First-principles data

1. CdSnSbAs in I212121, orthorhombic: r2SCAN+rVV10 electronic density of states at the Fermi level N(E_F) 0.002 per eV per atom
2. Mg2InSbN4 in Pmn21, orthorhombic, antimony vacancy (V_Sb): r2SCAN with HSE06 band edges (remark: further charges may be stable) zero-phonon line (ZPL) for electron capture at q = +3 1.27 eV, lattice reorganization energy λ (e⁻ capture, initial q = +3) 0.72 eV, mean energy of the phonons coupled to electron capture by a center of charge +3 29 meV, Huang–Rhys factor S (lower bound, electron capture, q = +3) 25.1, classical barrier height E_b for radiationless electron capture at defect charge +3 0.10 eV, E_em (radiative e⁻ capture, initial charge +3) 0.55 eV
3. CsRbAt2O6 in Pm: r²SCAN formation energy from the elements -1.0 eV per atom
4. Ag3PO4 in P-43n: vdW-DF3-opt2 formation energy from the elements -1.1 eV per atom; vs lab value: formation enthalpy = -988.31 kJ/mol
5. Sc4GaO in Cmcm, orthorhombic: r²SCAN interband part of Im ε(ω) at a photon energy of 0.5 eV 44, interband part of Im ε(ω) at a photon energy of 0.75 eV 24, interband part of Im ε(ω) at a photon energy of 1 eV 22, interband part of Im ε(ω) at a photon energy of 1.25 eV 18, interband part of Im ε(ω) at a photon energy of 1.5 eV 20, interband part of Im ε(ω) at a photon energy of 2 eV 19
6. Y3Pd7Au2 in R-3m, rhombohedral: r²SCAN Fermi-level DOS projected onto Y 4d orbitals (per eV per Y atom) 0.50, Fermi-level DOS projected onto Pd 4d orbitals (per eV per Pd atom) 0.22, Fermi-level DOS projected onto Au 5d orbitals (per eV per Au atom) 0.057
7. K5I4Cl in Immm: HSE calculated direct band gap 4.98 eV, calculated electronic band gap E_g with SOC included 4.68 eV, calculated E_g^dir (with SOC) 4.68 eV
8. MoIr in P4/mmm: HSE D(E) averaged from about 0.2 eV below to about 0.2 eV above E_F 0.374 states/eV per atom, average Fermi velocity 9.387 10⁵ m/s
9. SrMg4Ir2 in P42/mnm, tetragonal: r²SCAN interband part of Im ε(ω) at a photon energy of 0.5 eV 40, interband part of Im ε(ω) at a photon energy of 0.75 eV 27, interband part of Im ε(ω) at a photon energy of 1 eV 25, interband part of Im ε(ω) at a photon energy of 1.25 eV 30, interband part of Im ε(ω) at a photon energy of 1.5 eV 29, interband part of Im ε(ω) at a photon energy of 2 eV 18
10. Fm-3m Cu(100) on top of P-43m Cu3TaS4(100): r2SCAN+rVV10 with HSE06 band edges (remark: this method failed a lab check: a barrier's change between two metals on one substrate) E_c − E_F at the interface 0.910 eV, E_F − E_v at the interface 1.94 eV
11. MnNi6Ge in P4/mmm, tetragonal: r²SCAN unsigned quadrupole coupling constant (QCC) of Ge 3.83 MHz, maximum germanium nuclear quadrupole resonance (NQR) frequency 0.638 MHz
12. Pb3V2O8(0001) slab in R-3m, rhombohedral: r2SCAN+rVV10 surface ionization potential 5.6 eV
13. MgBeS2 in I-42d, holes: HSE06 with spin–orbit coupling peak relaxation-time-normalized power factor at 300 K with S at least 100 μV K⁻¹ in absolute value 18 ×10¹⁰ W/(m K² s)
14. Ta5Si in Cmmm, orthorhombic: r²SCAN λ_ep 0.44, proportion of the total e-ph coupling strength λ carried by the three lowest-lying branches 30 %, critical temperature for superconductivity 0.49 K, anisotropic superconducting transition temperature 0.48 K, McMillan superconducting critical temperature 0.56 K, Allen–Dynes T_c 0.57 K
15. ScVPt6 in P4/mmm, tetragonal: r²SCAN unsigned quadrupole coupling constant (QCC) of V 3.85 MHz, maximum vanadium nuclear quadrupole resonance (NQR) frequency 0.826 MHz
16. Ni3Cu in Pmmn, orthorhombic: r²SCAN K_0 205 GPa